Task: estimate the DFT-PBE result for the dysprosium nickel silicide DyNi2Si2 (space group I4/mmm, #139).
Answer: unit cell volume (Z = 2) 150.2 Å³

Task: estimate the DFT (r2SCAN) result for intermetallic Tb2FeCo2 (space group Cmce, #64).
Answer: unit cell volume 359.4 Å³ and number of atoms in the cell 20

Q: What does PET-OMat-S (machine-learned potential) give for the cobalt indium germanide Co2InGe (space group Fm-3m, #225)?
A: The unit cell volume (16 atoms) is 223.3 Å³ and the volume per atom is 13.96 Å³.

Q: What does PET-MAD-S 1.6 (machine-learned potential) give for Ti3Ru4Ir (space group R-3m)?
A: The unit cell volume (hexagonal axes, Z = 3) is 344.1 Å³.

Task: estimate the DFT (r2SCAN) result for Cs2CeZnO4 (space group I-4).
Answer: unit cell volume 338.4 Å³ and number of formula units Z 2

Q: What does DFT (r2SCAN) give for the zirconium niobium nitride ZrNb2N4 (space group P4/mmm, #123)?
A: The unit cell volume is 84.91 Å³ and the number of atoms in the cell is 7.

Task: estimate the r2SCAN+rVV10 result for the lithium magnesium aluminum fluoride LiMgAlF6 (space group P321, #150).
Answer: unit cell volume (Z = 3) 265.4 Å³ and volume per atom 9.830 Å³

Q: What does MACE-MPA-0 (machine-learned potential) give for FeCoPt (space group C2/m)?
A: The unit cell volume (12 atoms) is 158.9 Å³.

Q: What does Stillinger-Weber (force field) give for Hg5Se3Te2 (space group Imm2, #44)?
A: The unit cell volume is 605.4 Å³ and the number of formula units Z is 2.

Task: estimate the rVV10 result for Ag2HgSnS2Te2 (space group Fmm2).
Answer: unit cell volume (32 atoms) 970.4 Å³

Q: What does DFT-PBE give for fcc calcium?
A: The unit cell volume is 168.8 Å³, the number of atoms in the cell is 4 and the volume per atom is 42.20 Å³.

Q: What does DFT-PBEsol give for PbTa2O6 (space group Pnma)?
A: The unit cell volume (Z = 4) is 479.6 Å³.